Calculated properties

Cd3In (space group Pm-3m, cubic)
functional: DFT (PBEsol)
unit-cell volume (4 atoms): 87.90 Å³
volume per atom: 21.98 Å³

Cs2AgInCl6 double perovskite (space group Fm-3m, cubic)
functional: DFT (PBEsol)
unit cell volume: 1116 Å³
number of atoms in the cell: 40

GeSiO4 (space group P21)
functional: PET-OMat-S (machine-learned potential)
cell volume V (12 atoms): 193.8 Å³

InGa3N3Sb (space group P3m1)
functional: PET-MAD-S 1.6 (machine-learned potential)
unit-cell volume (8 atoms): 133.0 Å³

Ag2SnTe2S (space group Cmc2_1, orthorhombic)
functional: r2SCAN+rVV10
cell volume: 711.4 Å³
number of atoms in the cell: 24
volume per atom: 29.64 Å³

L12 Mn3Ir
functional: DFT (r2SCAN)
unit cell volume: 55.76 Å³
number of formula units Z: 1

Mn2AsO2(PO4) (space group Pnma)
functional: r2SCAN+U
volume of the conventional unit cell (Z = 4): 514.0 Å³

Cs3H2(SH) (space group Pmm2, orthorhombic)
functional: r2SCAN+rVV10
unit cell volume: 198.4 Å³
number of atoms in the cell: 7